Simulation summary

[MS-B86bl] tetragonal Mn3Si4 (space group I4/mmm, tetragonal), spins alternating (100) planes (remark: doubtful): max. atomic spin moment ms = 0.677 μB
[PBEsol+SOC] orthorhombic Al2MoSbO8 (space group Cmmm, orthorhombic) (remark: not the ground state): max. atomic spin moment ms = 0.836 μB, maximum magnitude of the site-projected orbital moment = 0.033 μB